Simulation summary

compound  symmetry  functional  energy spacing of the two uppermost valence bands [eV]
MgTe  Pmmn  r2SCAN+rVV10  0.00